Calculations on monoclinic SnPbGe₆Se₆Te₂ (No. 6) with MACE-MPA-0 (machine-learned potential) yield a unit cell volume (16 atoms) of 417.9 Å³.
With PBE+D3(BJ), we obtain for trigonal ZrSSe (No. 156) a unit cell volume of 69.24 Å³ and a number of atoms in the cell of 3.
With PBEsol, we obtain for tetragonal LiZnSbO₄ (No. 82) a unit cell volume (Z = 2) of 194.8 Å³.
With PBEsol, we obtain for ilmenite cadmium metatitanate a unit cell volume (hexagonal axes, Z = 6) of 353.4 Å³ and a volume per atom of 11.78 Å³.
With r2SCAN+rVV10, we obtain for orthorhombic Si₇Se₄S₁₀ (No. 72) a unit cell volume (Z = 4) of 2129 Å³.
Calculations on Ba5CuC2O2 (P2/m) with r2SCAN yield a cell volume V (40 atoms) of 1298 Å³.
Calculations on monoclinic CaAu₄Ge₂ (No. 12) with r2SCAN yield a volume of the unit cell of 288.5 Å³ and a number of formula units Z of 2.
With r2SCAN, we obtain for tetragonal PmCuSi (No. 109) a conventional cell volume (12 atoms) of 238.8 Å³.
With HSE06, we obtain for triclinic W₃Nb₂MoRu₃Ni₃ (No. 2) a cell volume (Z = 1) of 167.9 Å³.
With r2SCANh, we obtain for Tl4PbTe3 (I4/mcm) a cell volume (Z = 4) of 1069 Å³.
With PET-OMAD-S (machine-learned potential), we obtain for triclinic GeCSi₄ (No. 2) a unit cell volume (12 atoms) of 199.6 Å³ and a volume per atom of 16.63 Å³.
With r2SCAN+rVV10, we obtain for ScTeI7 (C2/m) a volume of the conventional unit cell of 1450 Å³ and a number of formula units Z of 4.
With HSE12, we obtain for cubic RbLi₂Sb (No. 225) a unit-cell volume (Z = 4) of 401.6 Å³ and a volume per atom of 25.10 Å³.
With MACE-MPA-0 (machine-learned potential), we obtain for rhombohedral BaIr₂Ru (No. 160) a cell volume (hexagonal axes) of 287.8 Å³ and a number of formula units Z of 3.
With HSE06, we obtain for rhombohedral CsLiInBi (No. 160) a cell volume (hexagonal axes, 12 atoms) of 453.4 Å³ and a volume per atom of 37.78 Å³.
With r2SCAN, we obtain for tetragonal Mn₂NiGaN (No. 123) a unit cell volume of 58.45 Å³ and a number of formula units Z of 1.
Calculations on trigonal Ga₈P₄As₃Sb (No. 156) with r2SCAN yield a unit cell volume of 354.5 Å³ and a number of formula units Z of 1.
With r2SCAN+rVV10, we obtain for cubic Sc₃PbC (No. 221) a unit cell volume of 93.15 Å³, a number of formula units Z of 1 and a volume per atom of 18.63 Å³.
With PBE, we obtain for orthorhombic CeSmAl₂O₆ (No. 26) a unit cell volume of 217.6 Å³, a number of formula units Z of 2 and a volume per atom of 10.88 Å³.
Calculations on tetragonal LiFeSe₂ (No. 122) with r2SCAN+rVV10 yield a unit-cell volume (Z = 4) of 362.4 Å³.
Calculations on monoclinic In₄PSb₃ (No. 8) with PBEsol yield a unit-cell volume (16 atoms) of 514.0 Å³.
Calculations on C15 HfNi₂ with PET-MAD-S 1.6 (machine-learned potential) yield a unit cell volume of 323.0 Å³ and a number of formula units Z of 8.
With PET-OMAD-S (machine-learned potential), we obtain for tetragonal NaAg₂SbS₄ (No. 121) a conventional cell volume (Z = 2) of 392.3 Å³.
Calculations on TiNbCu3Al (Amm2) with PBEsol yield a unit cell volume (Z = 2) of 166.3 Å³ and a volume per atom of 13.85 Å³.
Calculations on orthorhombic Sb₃Al₃P₅As (No. 25) with PBE yield a conventional cell volume of 299.7 Å³ and a number of formula units Z of 1.
Calculations on AlMo(BO3)2 (R-3) with HSE06 yield a unit cell volume (hexagonal axes) of 266.7 Å³ and a number of atoms in the cell of 30.
With r2SCAN, we obtain for cubic Ni₃AuC (No. 221) a conventional cell volume of 55.30 Å³ and a number of atoms in the cell of 5.
With LDA, we obtain for orthorhombic CaLaIrNi (No. 38) a cell volume V of 169.6 Å³ and a number of atoms in the cell of 8.
With MACE-MPA-0 (machine-learned potential), we obtain for trigonal Ba₂SrTiAl₂O₉ (No. 164) a volume of the conventional unit cell of 183.6 Å³, a number of formula units Z of 1 and a volume per atom of 12.24 Å³.
With SevenNet-l3i5 (machine-learned potential), we obtain for rhombohedral double perovskite Ba₂BiTaO₆ a volume of the unit cell (hexagonal axes, Z = 3) of 487.2 Å³ and a volume per atom of 16.24 Å³.
With PET-OMAD-S (machine-learned potential), we obtain for tetragonal Al₂ScCd (No. 139) a volume of the conventional unit cell (16 atoms) of 291.4 Å³ and a volume per atom of 18.21 Å³.
With r2SCAN, we obtain for cubic RbBaLuTeO₆ (No. 216) a volume of the unit cell of 571.2 Å³ and a number of formula units Z of 4.